DFT results

Q: What does the relaxation of a second structure type (r²SCAN) give for CePtSb (space group F-43m)?
A: The DFT band gap in the ZrBeSi-type structure is 0.00 eV.